Calculated properties

Fe₅Cr [C2/m, monoclinic] / r²SCAN / net magnetic moment μ: 1.74 μB per atom